Computed values

At the HSE06 level, ScNi4Zn in F-43m, No. 216 shows a conventional cell volume (24 atoms) of 301.5 Å³. According to r2SCAN, SnPb4CGe4 in R3m has a unit cell volume (hexagonal axes, 30 atoms) of 860.3 Å³. According to r2SCAN, CuSbOS in Pbcm, No. 57 has a conventional cell volume of 553.6 Å³, a number of formula units Z of 8 and a volume per atom of 17.30 Å³. According to r2SCAN, LuNiZn4 in P-6m2, No. 187 has a cell volume V of 91.74 Å³ and a number of formula units Z of 1. At the r2SCAN level, HfZrO4 in P-4m2 shows a cell volume of 66.68 Å³ and a number of atoms in the cell of 6. According to r2SCAN, ZrIr2Cu in P4/mmm, No. 123 has a unit-cell volume (4 atoms) of 60.13 Å³. According to r2SCAN, Ta3Mo in Immm, No. 71 has a cell volume (8 atoms) of 138.9 Å³. According to r²SCAN+D3(BJ)+SOC, Sc2O3 in Pbcn has a unit cell volume (20 atoms) of 223.8 Å³.